Cs2LiCl3 in #63 by r²SCAN+rVV10 → electron density of states mass 0.48 m_e, effective density of conduction states at 300 K 8.3e+18 per cm³, distance to the next conduction band 0.20 eV, hole mass 3.5 m_e, hole density of states mass 5.1 m_e, effective density of valence states at 300 K 2.9e+20 per cm³
CuSe2O5 in P21/c by r2SCAN → electron density of states mass 19 m_e, effective density of conduction states at 300 K 2.1e+21 per cm³, distance to the next conduction band of its spin 0.00 eV, hole mass 7.5 m_e, hole density of states mass 7.8 m_e, effective density of valence states at 300 K 5.5e+20 per cm³
Ca3Ga2As4 in C2/c by r2SCAN → electron density of states mass 0.70 m_e, effective density of conduction states at 300 K 1.5e+19 per cm³, distance to the next conduction band 0.13 eV, hole mass 0.29 m_e, hole density of states mass 0.32 m_e, effective density of valence states at 300 K 4.5e+18 per cm³
Cs4CeO4 in #12 by r²SCAN+rVV10 → electron density of states mass 11 m_e, effective density of conduction states at 300 K 8.6e+20 per cm³, distance to the next conduction band 0.07 eV, hole mass 3.1 m_e, hole density of states mass 6.8 m_e, effective density of valence states at 300 K 4.4e+20 per cm³
C18H20Cl6N2O2Pt in #2 by r²SCAN+rVV10 → electron density of states mass 4.0 m_e, effective density of conduction states at 300 K 2e+20 per cm³, distance to the next conduction band 0.02 eV, hole mass 9.8 m_e, hole density of states mass 9.7 m_e, effective density of valence states at 300 K 7.6e+20 per cm³
SrLaMnTaO6 in #7 by r²SCAN+U → electron density of states mass 3.2 m_e, effective density of conduction states at 300 K 1.4e+20 per cm³, distance to the next conduction band of its spin 0.11 eV, hole mass 12 m_e, hole density of states mass 13 m_e, effective density of valence states at 300 K 1.2e+21 per cm³
LaCrIrO6 in #163 by r²SCAN+U → electron density of states mass 5.1 m_e, effective density of conduction states at 300 K 2.9e+20 per cm³, distance to the next conduction band of its spin 0.24 eV, hole mass 2.0 m_e, hole density of states mass 3.0 m_e, effective density of valence states at 300 K 1.3e+20 per cm³
BiGaHfO5 in C2/c by r2SCAN → electron density of states mass 1.9 m_e, effective density of conduction states at 300 K 6.7e+19 per cm³, distance to the next conduction band 1.20 eV, hole mass 1.0 m_e, hole density of states mass 1.2 m_e, effective density of valence states at 300 K 3.2e+19 per cm³